First-principles data

At the r²SCAN level, TbTiSi (space group P4/nmm, No. 129) (remark: metallic, and in good metals electrons carry most of the heat) shows a bulk over shear modulus of 1.57, a longitudinal sound speed of 5.23 km/s, a transverse sound speed of 3.07 km/s, a mean sound speed of 3.41 km/s, a Debye temperature of 369 K and a minimum lattice thermal conductivity of 0.84 W/(m K).
At the r²SCAN level, La<sub>2</sub>MnIr<sub>2</sub> (space group Immm, No. 71) (remark: metallic, and in good metals electrons carry most of the heat) shows a bulk over shear modulus of 4.23, a longitudinal sound speed of 3.47 km/s, a transverse sound speed of 1.47 km/s, a mean sound speed of 1.66 km/s, a Debye temperature of 176 K and a minimum lattice thermal conductivity of 0.45 W/(m K).
At the r²SCAN level, SrLa<sub>2</sub>O<sub>4</sub> (space group Cmcm, No. 63) shows a bulk over shear modulus of 3.86, a longitudinal sound speed of 4.80 km/s, a transverse sound speed of 2.11 km/s, a mean sound speed of 2.38 km/s, a Debye temperature of 273 K and a minimum lattice thermal conductivity of 0.75 W/(m K).
According to r2SCAN+rVV10, CuSe<sub>2</sub>O<sub>5</sub> (space group C2/c, No. 15) has a bulk over shear modulus of 1.65, a longitudinal sound speed of 3.47 km/s, a transverse sound speed of 2.01 km/s, a mean sound speed of 2.23 km/s, a Debye temperature of 279 K and a minimum lattice thermal conductivity of 0.73 W/(m K).
According to r²SCAN, ScMgCu4Sn2 (space group P4/mmm) (remark: metallic, and in good metals electrons carry most of the heat) has a bulk over shear modulus of 2.71, a longitudinal sound speed of 4.55 km/s, a transverse sound speed of 2.26 km/s, a mean sound speed of 2.54 km/s, a Debye temperature of 300 K and a minimum lattice thermal conductivity of 0.79 W/(m K).
According to r²SCAN, Y<sub>3</sub>Cu<sub>7</sub>Zn<sub>2</sub> (space group R-3m, No. 166) (remark: metallic, and in good metals electrons carry most of the heat) has a bulk over shear modulus of 2.49, a longitudinal sound speed of 4.65 km/s, a transverse sound speed of 2.38 km/s, a mean sound speed of 2.66 km/s, a Debye temperature of 315 K and a minimum lattice thermal conductivity of 0.82 W/(m K).
At the r²SCAN level, Cs<sub>2</sub>ZnOs(CN)<sub>6</sub> (space group Fm-3m, No. 225) shows a bulk over shear modulus of 6.34, a longitudinal sound speed of 4.54 km/s, a transverse sound speed of 1.64 km/s, a mean sound speed of 1.86 km/s, a Debye temperature of 209 K and a minimum lattice thermal conductivity of 0.62 W/(m K).
At the r²SCAN level, ZnGa<sub>7</sub> (space group Fm-3m, No. 225) (remark: metallic, and in good metals electrons carry most of the heat) shows a bulk over shear modulus of 10.1, a longitudinal sound speed of 3.21 km/s, a transverse sound speed of 0.95 km/s, a mean sound speed of 1.08 km/s, a Debye temperature of 124 K and a minimum lattice thermal conductivity of 0.42 W/(m K).
According to r2SCAN+rVV10, SrCaTe<sub>2</sub> (space group P6<sub>3</sub>/mmc, No. 194) has a bulk over shear modulus of 1.67, a longitudinal sound speed of 3.87 km/s, a transverse sound speed of 2.23 km/s, a mean sound speed of 2.47 km/s, a Debye temperature of 226 K and a minimum lattice thermal conductivity of 0.44 W/(m K).
According to r²SCAN, Sr<sub>2</sub>YMnS<sub>5</sub> (space group Cmc2<sub>1</sub>, No. 36) has a bulk over shear modulus of 2.11, a longitudinal sound speed of 4.61 km/s, a transverse sound speed of 2.49 km/s, a mean sound speed of 2.78 km/s, a Debye temperature of 287 K and a minimum lattice thermal conductivity of 0.64 W/(m K).
According to r2SCAN+rVV10, La<sub>4</sub>GeP<sub>2</sub> (space group Cmcm, No. 63) (remark: metallic, and in good metals electrons carry most of the heat) has a bulk over shear modulus of 2.10, a longitudinal sound speed of 4.23 km/s, a transverse sound speed of 2.28 km/s, a mean sound speed of 2.55 km/s, a Debye temperature of 244 K and a minimum lattice thermal conductivity of 0.51 W/(m K).
At the r²SCAN level, YVGe (space group P4/nmm, No. 129) (remark: metallic, and in good metals electrons carry most of the heat) shows a bulk over shear modulus of 1.67, a longitudinal sound speed of 5.49 km/s, a transverse sound speed of 3.17 km/s, a mean sound speed of 3.52 km/s, a Debye temperature of 390 K and a minimum lattice thermal conductivity of 0.91 W/(m K).
At the r²SCAN level, LaCu8Al4 (space group I4/mmm) (remark: metallic, and in good metals electrons carry most of the heat) shows a bulk over shear modulus of 2.84, a longitudinal sound speed of 4.98 km/s, a transverse sound speed of 2.44 km/s, a mean sound speed of 2.74 km/s, a Debye temperature of 334 K and a minimum lattice thermal conductivity of 0.92 W/(m K).
At the r²SCAN level, Mn4AuS8 (space group F-43m) (remark: metallic, and in good metals electrons carry most of the heat) shows a bulk over shear modulus of 2.58, a longitudinal sound speed of 4.69 km/s, a transverse sound speed of 2.37 km/s, a mean sound speed of 2.66 km/s, a Debye temperature of 297 K and a minimum lattice thermal conductivity of 0.74 W/(m K).
According to r²SCAN, BaRh<sub>5</sub>P<sub>2</sub> (space group Immm, No. 71) (remark: metallic, and in good metals electrons carry most of the heat) has a bulk over shear modulus of 2.34, a longitudinal sound speed of 5.04 km/s, a transverse sound speed of 2.63 km/s, a mean sound speed of 2.94 km/s, a Debye temperature of 345 K and a minimum lattice thermal conductivity of 0.89 W/(m K).
According to r²SCAN, Ca3Fe2Cu2As4 (space group P2/c) (remark: metallic, and in good metals electrons carry most of the heat) has a bulk over shear modulus of 1.60, a longitudinal sound speed of 5.09 km/s, a transverse sound speed of 2.98 km/s, a mean sound speed of 3.30 km/s, a Debye temperature of 363 K and a minimum lattice thermal conductivity of 0.84 W/(m K).
At the r²SCAN level, YAgZn<sub>2</sub> (space group Cmcm, No. 63) (remark: metallic, and in good metals electrons carry most of the heat) shows a bulk over shear modulus of 3.53, a longitudinal sound speed of 4.00 km/s, a transverse sound speed of 1.82 km/s, a mean sound speed of 2.05 km/s, a Debye temperature of 229 K and a minimum lattice thermal conductivity of 0.60 W/(m K).
According to r²SCAN, Sc<sub>4</sub>SeS<sub>4</sub> (space group C2/m, No. 12) (remark: metallic, and in good metals electrons carry most of the heat) has a bulk over shear modulus of 1.50, a longitudinal sound speed of 6.27 km/s, a transverse sound speed of 3.73 km/s, a mean sound speed of 4.13 km/s, a Debye temperature of 450 K and a minimum lattice thermal conductivity of 1.0 W/(m K).
At the r²SCAN level, Ta<sub>5</sub>Nb<sub>6</sub>Au (space group Immm, No. 71) (remark: metallic, and in good metals electrons carry most of the heat) shows a bulk over shear modulus of 4.01, a longitudinal sound speed of 4.44 km/s, a transverse sound speed of 1.92 km/s, a mean sound speed of 2.17 km/s, a Debye temperature of 247 K and a minimum lattice thermal conductivity of 0.67 W/(m K).
At the r²SCAN level, HfTaFe<sub>4</sub> (space group F-43m, No. 216) (remark: metallic, and in good metals electrons carry most of the heat) shows a bulk over shear modulus of 1.71, a longitudinal sound speed of 5.22 km/s, a transverse sound speed of 2.99 km/s, a mean sound speed of 3.32 km/s, a Debye temperature of 411 K and a minimum lattice thermal conductivity of 1.1 W/(m K).
According to r2SCAN+rVV10, TiSnTe<sub>6</sub> (space group C2/m, No. 12) has a bulk over shear modulus of 1.68, a longitudinal sound speed of 2.66 km/s, a transverse sound speed of 1.53 km/s, a mean sound speed of 1.70 km/s, a Debye temperature of 161 K and a minimum lattice thermal conductivity of 0.32 W/(m K).
At the r²SCAN level, Y2RhIr3P4 (space group P-4m2) (remark: metallic, and in good metals electrons carry most of the heat) shows a bulk over shear modulus of 2.93, a longitudinal sound speed of 5.28 km/s, a transverse sound speed of 2.56 km/s, a mean sound speed of 2.87 km/s, a Debye temperature of 339 K and a minimum lattice thermal conductivity of 0.91 W/(m K).
At the r²SCAN level, Sc3Pt7Si4 (space group C2/m) (remark: metallic, and in good metals electrons carry most of the heat) shows a bulk over shear modulus of 2.56, a longitudinal sound speed of 4.82 km/s, a transverse sound speed of 2.44 km/s, a mean sound speed of 2.74 km/s, a Debye temperature of 324 K and a minimum lattice thermal conductivity of 0.85 W/(m K).
According to r²SCAN, Sc<sub>6</sub>AgAl<sub>5</sub> (space group Cmmm, No. 65) (remark: metallic, and in good metals electrons carry most of the heat) has a bulk over shear modulus of 2.11, a longitudinal sound speed of 6.09 km/s, a transverse sound speed of 3.28 km/s, a mean sound speed of 3.66 km/s, a Debye temperature of 405 K and a minimum lattice thermal conductivity of 0.97 W/(m K).
According to r2SCAN+U, LaTiO<sub>3</sub> (space group R-3c, No. 167) has a bulk over shear modulus of 2.60, a longitudinal sound speed of 6.58 km/s, a transverse sound speed of 3.32 km/s, a mean sound speed of 3.72 km/s, a Debye temperature of 477 K and a minimum lattice thermal conductivity of 1.4 W/(m K).
According to r2SCAN+U+rVV10, Fe<sub>3</sub>(PO<sub>4</sub>)<sub>2</sub>·8H<sub>2</sub>O (space group C2/m, No. 12) has a bulk over shear modulus of 1.83, a longitudinal sound speed of 5.57 km/s, a transverse sound speed of 3.13 km/s, a mean sound speed of 3.49 km/s, a Debye temperature of 518 K and a minimum lattice thermal conductivity of 1.6 W/(m K).
At the r2SCAN+U level, La<sub>2</sub>ZnCrO<sub>6</sub> (space group P-1, No. 2) shows a bulk over shear modulus of 2.94, a longitudinal sound speed of 6.02 km/s, a transverse sound speed of 2.91 km/s, a mean sound speed of 3.27 km/s, a Debye temperature of 427 K and a minimum lattice thermal conductivity of 1.3 W/(m K).
At the r2SCAN+U level, BaHoFe2O5 (space group Pmma) shows a bulk over shear modulus of 2.26, a longitudinal sound speed of 5.69 km/s, a transverse sound speed of 3.00 km/s, a mean sound speed of 3.35 km/s, a Debye temperature of 425 K and a minimum lattice thermal conductivity of 1.2 W/(m K).
According to r²SCAN, Y3Ir2PdIn3 (space group P-62m) (remark: metallic, and in good metals electrons carry most of the heat) has a bulk over shear modulus of 3.06, a longitudinal sound speed of 4.09 km/s, a transverse sound speed of 1.95 km/s, a mean sound speed of 2.20 km/s, a Debye temperature of 236 K and a minimum lattice thermal conductivity of 0.58 W/(m K).
At the r²SCAN level, Rh<sub>4</sub>SnAs<sub>3</sub> (space group Pm, No. 6) (remark: metallic, and in good metals electrons carry most of the heat) shows a bulk over shear modulus of 2.59, a longitudinal sound speed of 5.07 km/s, a transverse sound speed of 2.56 km/s, a mean sound speed of 2.87 km/s, a Debye temperature of 337 K and a minimum lattice thermal conductivity of 0.88 W/(m K).
According to r²SCAN, ScMnCo<sub>2</sub>C (space group P4/mmm, No. 123) (remark: metallic, and in good metals electrons carry most of the heat) has a bulk over shear modulus of 1.69, a longitudinal sound speed of 6.06 km/s, a transverse sound speed of 3.49 km/s, a mean sound speed of 3.88 km/s, a Debye temperature of 508 K and a minimum lattice thermal conductivity of 1.4 W/(m K).
According to r²SCAN, Ca<sub>3</sub>MgGa<sub>3</sub> (space group Cmcm, No. 63) (remark: metallic, and in good metals electrons carry most of the heat) has a bulk over shear modulus of 1.69, a longitudinal sound speed of 4.75 km/s, a transverse sound speed of 2.73 km/s, a mean sound speed of 3.03 km/s, a Debye temperature of 306 K and a minimum lattice thermal conductivity of 0.65 W/(m K).